First-principles data

formula, space group, functional, volume [Å3/atom]
In5PtCa3, "P-62m, hexagonal", r²SCAN, 25.1
PbHf3N, "Cmcm, orthorhombic", r²SCAN, 18.5
PdZn2Cl6, "C2/c, monoclinic", r²SCAN+rVV10, 23.6
RuMg2Si2, "C2/m, monoclinic", r²SCAN+rVV10, 16.7
PaAg2Rb2Se4, "C2/m, monoclinic", r²SCAN+rVV10, 28.1
SrNa2GeBr6, "R3, rhombohedral", r²SCAN, 31.7
NbSb3O8, "P-1, triclinic", r²SCAN, 13.5
Be2SiCN4, "I-4, tetragonal", GGA-PBEsol, 7.2
Au4V, "Fmmm, orthorhombic", BEEF-vdW, 17.5
C11H18O4, "P2_1, monoclinic", r²SCAN+rVV10, 8.1
In2Mn3Cl8, "C2/m, monoclinic", r²SCAN+U+rVV10, 27.3
NICl, "P2_1/c, monoclinic", r²SCAN+rVV10, 31.7
MoTiN, "P4/nmm, tetragonal", r²SCAN, 11.8
Pb2Mg2SbPAs2, "P1, triclinic", PET-OMAD-S (machine-learned potential), 29.7
Rb2SnBr2Cl4, I4/mmm, OFR2, 29.4
VCu7, Fm-3m, r²SCAN, 12.0